Computed values

Ga3Pr5 [P4/ncc]
functional: r²SCAN
unit cell volume: 928.3 Å³
number of formula units Z: 4
volume per atom: 29.01 Å³

IrNi [Pm-3m]
functional: PET-OMat-S (machine-learned potential)
unit cell volume: 25.21 Å³
number of formula units Z: 1

Cu3SbTe4 [P-43m]
functional: r²SCAN
cell volume: 222.6 Å³
number of atoms in the cell: 8

Ga3InAs4 [P3m1]
functional: r²SCAN
conventional cell volume (16 atoms): 387.0 Å³

In3AlPAsSb2 [Amm2]
functional: PET-OMat-S (machine-learned potential)
conventional cell volume: 487.3 Å³
number of atoms in the cell: 16

O [Cmcm]
functional: r²SCAN+D3(BJ)
unit cell volume (8 atoms): 96.10 Å³

La4BiAsPTe [P2/m]
functional: HSE12s
unit cell volume: 253.4 Å³
number of formula units Z: 1

In2YCa [P4/mmm]
functional: r²SCAN
volume of the conventional unit cell (Z = 1): 109.2 Å³

Al7Zn2Sr3 [R-3m]
functional: r²SCAN
unit cell volume (hexagonal axes, Z = 3): 771.8 Å³

GeSi3 [Cm]
functional: HSE06
cell volume: 331.7 Å³
number of atoms in the cell: 16

Co2Mn13 [C2/m]
functional: GGA-PBEsol
remark: doubtful
unit cell volume (30 atoms): 313.8 Å³
volume per atom: 10.46 Å³

Sc2InN3 [P-3m1]
functional: GGA-PBEsol
cell volume V: 69.92 Å³
number of formula units Z: 1